First-principles data

When NaZn2AlTe4 (I-42m) is calculated with r2SCAN+rVV10, the me* is 0.17 mₑ.
When K2MgMnF6 (Fm-3m) is calculated with r2SCAN+U, the me* is 0.54 mₑ.
We ran r2SCAN+rVV10 on Cs2BeBr4 (Pnma) and found that its me* is 0.36 mₑ.
When ordered CuIn₀.₅Ga₀.₅O₂ (C2/m, monoclinic) is calculated with LDA+U, the me* is 0.39 mₑ.
We ran r2SCAN+D3(BJ) on C5H5ClIP (P21/m) (remark: doubtful) and found that its me* is 2.31 mₑ.
We ran r²SCAN on AgCuZrS₃ (Cmcm, orthorhombic) and found that its me* is 0.78 mₑ.
We ran r2SCAN+U on PaNbVO6 (P-31c) and found that its me* is 5.50 mₑ.
We ran r2SCAN+rVV10 on Rb₅AsS₄Cl₂ (Amm2, orthorhombic) and found that its me* is 1.70 mₑ.
When Cs₂ZrSe₃ (Cmcm, orthorhombic) is calculated with r2SCAN+rVV10, the me* is 0.73 mₑ.
When Li2HgGeS2Se2 (Fmm2) (-1% biaxial strain in the (001) plane) is calculated with DFT-LDA, the me* is 0.17 mₑ.
When Y₂TiMoO₈ (I4̄, tetragonal) is calculated with r²SCAN, the me* is 3.60 mₑ.
When C₃H₅N₉ (P1̄, triclinic) (4.5 GPa) is calculated with r2SCAN+D3(BJ), the me* is 1.69 mₑ.
When In₂Al₅Sb₇ (R3m, rhombohedral) is calculated with GGA-PBEsol, the me* is 0.06 mₑ.
We ran r²SCAN on potassium dithioferrate (C2/c, monoclinic) and found that its me* is 5.10 mₑ.
When YbIrF₇ (P2₁, monoclinic) is calculated with r²SCAN, the me* is 45.00 mₑ.
When TlAgSeO4 (I-4) is calculated with r²SCAN, the me* is 2.30 mₑ.
When germanium oxide (I4̄2d, tetragonal) is calculated with r²SCAN, the me* is 0.50 mₑ.
We ran r²SCAN on C40 chromium disilicide (P6₂22, hexagonal) and found that its me* is 1.00 mₑ. As measured, it has an electron mass of 20.2 m_e (C40, density-of-states).
We ran r2SCAN+rVV10 on C₉H₄ClErN₂O₈ (P1̄, triclinic) and found that its me* is 16.00 mₑ.
We ran r2SCAN+U on BaIn₂UBr₈ (P2/m, monoclinic) and found that its me* is 21.00 mₑ.
We ran r2SCAN+rVV10 on sodium tricyanomelaminate trihydrate (P6̄2c, hexagonal) and found that its me* is 13.00 mₑ.
We ran r²SCAN on Li₃Sr₃La₅O₁₂ (Pm, monoclinic) and found that its me* is 1.10 mₑ.
We ran GGA-PBEsol on chalcopyrite CuGaS2 (I-42d) (-0.75% uniaxial strain along [100]) and found that its me* is 0.13 mₑ. When unstrained CuGaS2 (I-42d) is measured, the electron mass is 0.13 m_e (phase-shift-difference).
We ran r2SCAN+rVV10 on ordered Cs₂Rb₀.₅Na₀.₅Bi (P6̄m2, hexagonal) and found that its me* is 0.16 mₑ.
We ran r2SCAN+D3(BJ) on a sheet of MnS2O6F2 (P-3) (1 layer) (remark: doubtful) and found that its me* is 8.13 mₑ.
We ran mBJ on BiTeF (P3m1, trigonal) and found that its me* is 0.20 mₑ.
When RbAgPaTe3 (P21/m) is calculated with r2SCAN+rVV10, the me* is 23.00 mₑ.
When Ca₂AlMoO₅ (Cc, monoclinic) is calculated with r2SCAN+U, the me* is 0.51 mₑ.
We ran rVV10 on Sc₄Se₃SCl₄ (Fmm2, orthorhombic) (remark: doubtful) and found that its me* is 1.77 mₑ.
We ran r2SCAN+U on Tl2ZnNiF6 (P4/mmm) and found that its me* is 0.95 mₑ.
We ran r2SCAN+U+rVV10 on LiWCl₆ (P1, triclinic) and found that its me* is 6.70 mₑ.
We ran r²SCAN on RbH₂AsO₃Se (Cm, monoclinic) and found that its me* is 0.58 mₑ.